Calculated properties

Q: What does r2SCAN+U+rVV10 shifted to the HSE06 gap give for MnGa2Cl8 (space group C2/m)?
A: The RI at 589 nm (along b) is 1.73, the refractive index at 589 nm at 35° to the c axis is 1.78 and the n(589 nm) at 31° from the a axis is 1.80.

Q: What does r2SCAN shifted to the HSE06 gap give for P1 Te1 Y1 (space group Pnma)?
A: The index of refraction along a at a wavelength of 589 nm is 3.77, the RI at 589 nm (along b) is 3.85 and the refractive index along the c axis at 589 nm is 3.54.

Q: What does r2SCAN shifted to the HSE06 gap give for Ni1 Ru1 Se4 (space group P2$_1$/c)?
A: The refractive index at 589 nm at 36° to the c axis is 4.54, the RI at 589 nm (along b) is 4.78 and the n(589 nm) at 36° from the a axis is 4.90.

Task: estimate the r2SCAN+rVV10 shifted to the HSE06 gap result for CmTe$_2$O$_5$Br (space group I4/mmm).
Answer: ordinary refractive index at 589 nm 2.59 and refractive index along the c axis at 589 nm 2.37